Computed values

## InSbTe$_{3}$ in R3m, No. 160, holes
r²SCAN + SOC results
remark: The undoped crystal's own electrons and holes change the coefficient by 10 μV/K or more up to 10¹⁹ per cm³ at 300 K, up to 10²⁰ at 600 K and up to 10²⁰ at 900 K, and the second set's often at heavier doping and lower temperature too. Those values, of which some even have their sign reversed, hang on the overlap, and on giving electrons and holes the same relaxation time. r2SCAN can close a real gap. HSE06 gives these bands a gap of 0.12 eV
highest power factor over relaxation time (with a coefficient of at least 100 microvolt per K, 600 K): 26 ×10¹⁰ W/(m K² s)

## Ge4TeSe3 in R3m, electrons
HSE06 + SOC results
highest power factor over relaxation time (300 K): 6.9 ×10¹⁰ W/(m K² s)
highest power factor over relaxation time (600 K): 22 ×10¹⁰ W/(m K² s)
highest power factor over relaxation time (900 K): 48 ×10¹⁰ W/(m K² s)

## Sr$_{2}$Bi$_{2}$O$_{5}$ in P2$_{1}$/m, No. 11, mobile electrons
r²SCAN + SOC results
highest power factor over relaxation time (300 K): 21 ×10¹⁰ W/(m K² s)
highest power factor over relaxation time (600 K): 45 ×10¹⁰ W/(m K² s)
highest power factor over relaxation time (900 K): 66 ×10¹⁰ W/(m K² s)

## RhBO$_{3}$ in R$\bar{3}$c, No. 167, holes
HSE06 + SOC results
highest power factor over relaxation time (300 K): 28 ×10¹⁰ W/(m K² s)
highest power factor over relaxation time (600 K): 40 ×10¹⁰ W/(m K² s)
highest power factor over relaxation time (900 K): 45 ×10¹⁰ W/(m K² s)